{"formula": "FeSn", "xc": "r2SCAN meta-GGA", "volumetric change from elements to compound [%]": -6.70, "heat of formation [kJ/mol]": 1.186, "energy above the convex hull of competing phases [kJ/mol]": 1.18}
{"formula": "Sr2Ir3PtAs4", "sg": "P-4m2", "xc": "r2SCAN meta-GGA", "E_hull [meV per atom]": 110, "atomisation energy per atom [eV per atom]": 4.90, "density of states at the Fermi energy [per eV per atom]": 0.44, "band value of the electronic specific heat coefficient [mJ/(mol K²)]": 10.4, "crystal density [g/cm³]": 10.83, "energy of formation including the spin-orbit interaction [eV per atom]": -0.675}